Computed values

r²SCAN predicts that ZrNiIr [P63/mmc] has a unit cell volume (Z = 2) of 89.76 Å³.